At the r²SCAN level, Rh2ZnGe [Fm-3m] shows a volume of 13.5 Å³ per atom.
At the r²SCAN+rVV10 level, SrCaZnSbP [Cmc21] (at 600 K) shows a cubic forces at classical thermal displacements percent of harmonic of 27, a four phonon percent of heat carrying phonons scattering of 16 and a tunnelling percent of conductivity of 17.
At the r²SCAN+rVV10 level, orthorhombic SiNF [Pmn21, No. 31] shows a mean Bader charge (Si) of 3.26 e, a mean Bader charge (N) of -2.39 e and a mean Bader charge (F) of -0.87 e.
At the r²SCAN level, monoclinic Sn4SbPTe4 [C2/m, No. 12] shows an energy of formation of -0.13 eV per atom.
At the r²SCAN level, Sr2PdZn4Ga3 [P-4m2] (remark: metallic, and in good metals electrons carry most of the heat) shows a bulk over shear modulus of 2.34, a longitudinal sound speed of 4.02 km/s, a transverse sound speed of 2.10 km/s, a mean sound speed of 2.34 km/s, a Debye temperature of 257 K and a minimum lattice thermal conductivity of 0.62 W/(m K).
According to HSE, a vacancy of Ca next to a vacancy of Ca in CaF2 [Fm-3m] (remark: v_Ca–v_Ca(-4) may not be converged; shallow levels aren't counted) has a lowest stable charge of -4 e.
According to r²SCAN, orthorhombic RhAc2Si3 [Fmmm, No. 69] has a mean interband ε2 from 800 to 2500 nm of 25.
According to GGA-PBEsol, tetragonal Zr2YN3 [I4/mmm, No. 139] has a volume of 12.5 Å³ per atom.
According to r²SCAN, alpha-AuTi has a resistivity rise at 300 K of 0.37 % per K, a resistivity at 77 K of 2.4 μΩ cm, a resistivity of 8nm wire along best of three axes at 300 K of 26 μΩ cm, a current weighted mean free path at 300 K of 9.0 nm, a Drude lifetime at 300 K of 18 fs and an electronic thermal conductivity by Wiedemann Franz at 300 K of 46 W/(m K).
At the r²SCAN+rVV10 with HSE06 band edges level, the niobium pentoxide (100)/cadmium diarsenide (110) interface shows a valence offset (film less substrate) of -3.93 eV and a conduction offset (film less substrate) of -0.734 eV.
At the Boltzmann equation in r²SCAN, with Sr's mass set to 300 level, monoclinic Mo5SrO8 [P21/c, No. 14] (temperature: 300, mass of: Sr, mass: 300.0) shows a share of the heat-carrying phonons' scattering that is by four-phonon collisions at 300 K by the Boltzmann equation in r2SCAN, with one element's mass changed of 3.3 % and a free path beyond which half of the heat is carried at 300 K by the Boltzmann equation in r2SCAN, with one element's mass changed of 53.9 nm.
According to GGA-PBEsol, tetragonal NiCoLaP2 [I-4m2, No. 119] has a bulk modulus of 116 GPa.
According to r²SCAN + SOC, orthorhombic IrBiCa2O8 [Cmmm, No. 65] (remark: The undoped crystal's own electrons and holes change the coefficient by 10 μV/K or more up to 10¹⁹ per cm³ at 600 K and up to 10²⁰ at 900 K, and the second set's often at heavier doping and lower temperature too. Those values hang on the gap, and on giving electrons and holes the same relaxation time. r2SCAN usually makes a gap too narrow. HSE06 gives these bands a gap of 1.25 eV) has a undoped carriers of each sign (300 K) of 6e+16 per cm³, a undoped carriers of each sign (600 K) of 1.4e+19 per cm³ and a undoped carriers of each sign (900 K) of 1e+20 per cm³.
According to HSE, orthorhombic RhZnCsF6 [Imma, No. 74] has a theoretical least direct gap of 3.57 eV and a theoretical band gap with spin-orbit coupling of 3.50 eV.
At the r²SCAN level, tetragonal RhRuKAs2 [I-4m2, No. 119] shows a mean Bader charge (K) of 0.80 e, a mean Bader charge (Ru) of -0.05 e, a mean Bader charge (Rh) of -0.27 e and a mean Bader charge (As) of -0.25 e.
According to r²SCAN+rVV10, orthorhombic CaTlK2Br5 [Cmc21, No. 36] has a volume of 35.5 Å³ per atom.
At the r²SCAN level, Pd13Bi3 [Amm2] shows a states at Fermi level with spin-orbit coupling of 0.44 per eV per atom.
At the WC level, LN-type zinc metastannate (+2.4% uniaxial strain along [1-100]) shows a mean electron mass of 0.18 electron masses.
According to r²SCAN with HSE06 band edges, a sodium vacancy in rhombohedral TaBa3NaO6 [R-3c, No. 167] (remark: further charges may be stable) has an emission width at 300 K (electron capture at charge 0) of 0.66 eV.
At the r²SCAN+U level, rhombohedral VNb6In2Cl18 [R-3, No. 148] shows a field gradient Vzz (In) of -0.046 ×10²¹ V/m², a field gradient's asymmetry (In) of 0.00, a quadrupole coupling size (In) of 0.855 MHz, a highest NQR line (In) of 0.143 MHz, a field gradient Vzz (Nb) of -7.15 ×10²¹ V/m² and a field gradient's asymmetry (Nb) of 0.03.
According to r²SCAN+rVV10, Rb4RhGeCl12 [P4/mmm] has a Neel temperature of 20 K, a mean field temperature of 48 K, a Curie Weiss temperature of -48 K, a magnon bandwidth of 25 meV and a fastest magnon speed of 18 km/s.
At the r²SCAN level, orthorhombic Fe4Sc3P4 [Immm, No. 71] shows a largest spin moment within a sphere of 2.21 μB, a mean spin splitting in the top 1 eV of filled states of 0.075 eV, a mean spin splitting in the bottom 1 eV of empty states of 0.078 eV, a largest spin polarisation of a current of 22 % and a best other order less best altermagnet of 4.1 meV per magnetic atom.
At the r²SCAN level, CaNpS3 [Pnma] shows an other spins edge below the valence band top of 0.18 eV and an other spins edge above the conduction band bottom of 0.84 eV.
At the r²SCAN level, tetragonal Rh3Zr2Ca [P4/mmm, No. 123] shows a permittivity at 633 nm (ε1) of -0.45 and a permittivity at 633 nm (ε2) of 11.